Computed values

HSE06+D3(BJ) run on ordered WS1.5Te0.5 [Cm], sheet, 1 layer (remark: doubtful: it includes the strain energy of another functional's geometry) finished: formation energy = -0.60 eV/atom
r2SCAN meta-GGA run on SrAu2In2 [I4/mmm] finished: unscreened plasma energy of free electrons = 6.05 eV, least unscreened plasma energy over polarisations = 5.40 eV, lowest plasmon = 10.05 eV, plasmonic quality −ε1/ε2 at 633 nm = 0.83, sunlight absorbed by an opaque piece = 31 %, daylight through a 10 nm film = 34 %
r2SCAN+rVV10 run on Ca2EuAsCl3 [P4/mmm], 151Eu Mössbauer spectrum finished: isomer shift against EuF3 (Eu) = -11.5 mm/s, quadrupole coupling (Eu) = -23.52 mm/s, field gradient Vzz (Eu) = -18.7 ×10²¹ V/m², field gradient's asymmetry (Eu) = 0.00
r2SCAN meta-GGA run on Cu4P3Se4(100) surface [P-1], top layer Cu, then P finished: tensile surface stress averaged over directions = 0.4 N/m
r2SCAN+SOC run on Hf4Ta4MnRu7 [P-43m] finished: density of states within about 0.4 eV of the Fermi level = 0.692 states/eV per atom
r2SCAN meta-GGA run on Al0.25Ga0.75N [P63mc], random alloy finished: mixing energy = 3.0 meV/atom, interaction parameter = 0.032 eV per shared site, density = 5.45 g/cm³, volume above Vegard's law = 0.0 %
HSE06+D3 run on tetragonal CHN, at 3 GPa finished: volume = 10.8 Å³/atom
r2SCAN meta-GGA run on ScIrZn [Cmcm] finished: shear modulus = 54.6 GPa, Young's modulus = 145 GPa, Poisson ratio = 0.33, density = 10 g/cm³, hydrostatic bulk modulus = 141 GPa, universal anisotropy index = 0.23
r2SCAN meta-GGA run on MgPd2In6 [C2/m] finished: volume = 22.1 Å³/atom
rev-vdW-DF2 run on Ba2SBr2 [R-3m] finished: volume = 37.4 Å³/atom
r2SCAN with spin–orbit coupling run on Bi4Ti3O12 (bismuth titanate) [I4/mmm] finished: undoped Seebeck coefficient (a, 900 K) = -261 μV/K, undoped Seebeck coefficient (c, 900 K) = -926 μV/K
r2SCAN shifted to the HSE06 gap run on Li8CoN3 [C2/m] finished: refractive index at long wavelengths = 2.49, electronic permittivity = 6.18, refractive index at 589 nm = 2.81, birefringence at long wavelengths = 0.340, birefringence at 589 nm = 0.315, onset of direct absorption at 1 per μm = 1.49 eV
r2SCAN+rVV10, against HSE06's band edges run on Ag2CdSnSe2S2 [C2], Be interstitial defect (Be_i) finished: defect's donor level, below the conduction-band bottom = 0.35 eV, defect's deepest level, from the nearer band edge = 0.35 eV
HSE06 with spin–orbit coupling run on In0.75Al0.1875Ga0.0625As0.5P0.5/In0.6875Al0.3125As0.6875P0.3125 on InP(001) finished: electron barrier from the first layer into the second = 0.082 eV, hole barrier from the first layer into the second = -0.030 eV, computed first layer's gap = 1.256 eV, computed second layer's gap = 1.308 eV
r2SCAN meta-GGA run on Te2SeO7 [Pmn21] finished: refractive indices for light polarised (along a) = 1.986, refractive indices for light polarised (along b) = 2.011, refractive indices for light polarised (along c) = 2.009
r2SCAN+U run on Li2NiFe2O5 [C2/c] finished: formation energy = -1.80 eV/atom